Formula	Symmetry	System	Functional	Remark	Result
orthorhombic LaMg$_6$Zn$_6$	#71	-	r²SCAN	-	L* 90; colour parameter a* -1; CIELAB yellow-blue coordinate b* 4; colour coordinate C* (CIELAB) 4
tetragonal Hf$_4$Pd$_{15}$Au	#123	-	r²SCAN	-	shortest Hf–Pd distance 2.71 angstrom; Pd–Pd nearest-neighbor distance 2.80 angstrom; shortest Pd–Au distance 2.81 angstrom
orthorhombic CsAg$_2$VSe$_4$	#40	-	r2SCAN+rVV10	-	average net Bader charge per Cs atom 0.83 e; average net Bader charge per Ag atom 0.27 e; average net Bader charge per V atom 1.41 e; average net Bader charge per Se atom -0.69 e
wurtz-stannite Li$_2$CdGeS$_4$	-	calculated at 300 K	r²SCAN	-	phonon frequency below which 50% of the heat is carried for a grain size of 100 nm 45 cm^-1; phonon frequency below which 90% of the heat is carried for a grain size of 100 nm 136 cm^-1
BaIr2O6	R3	-	r²SCAN	-	number of 5p electrons per barium atom in filled states 5.9; centroid of the occupied Ba 5p PDOS (E$_F$ = 0) -12.11 eV; number of 5d electrons per iridium atom in filled states 6.4; centroid of the occupied Ir 5d PDOS (E$_F$ = 0) -4.36 eV; number of 2p electrons per oxygen atom in filled states 4.9; centroid of the occupied O 2p PDOS (E$_F$ = 0) -4.20 eV
rutile GeO$_2$	-	Si replacing Ge next to a Ge vacancy	HSE	Si_Ge–v_Ge can rearrange into a lower defect; v_Ge can rearrange into a lower defect	E$_b$ for Si$_{\mathrm{Ge}}^{0}$ + V$_{\mathrm{Ge}}^{2-}$ → (Si$_{\mathrm{Ge}}$–V$_{\mathrm{Ge}}$)$^{2-}$ (isolated defects minus complex) 0.19 eV; E$_b$ for Si$_{\mathrm{Ge}}^{0}$ + V$_{\mathrm{Ge}}^{3-}$ → (Si$_{\mathrm{Ge}}$–V$_{\mathrm{Ge}}$)$^{3-}$ (isolated defects minus complex) 0.31 eV
Sm3BeCrS7	P63	-	r²SCAN	-	bulk elastic modulus 63 GPa
orthorhombic TaNiB$_2$	#62	dilute N replacing B	r²SCAN	with a chemical potential of -0.69 eV for the replaced atom	E$_{sol}$ relative to the pure solute element 1.90 eV